Calculated properties

Q: What does optB88-vdW give for Mg2CaTe3 in Cmcm (remark: doubtful: it includes the strain energy of another functional's geometry)?
A: The energy of mixing from MgTe and CaTe in the P63mc structure is 63.99 meV/atom.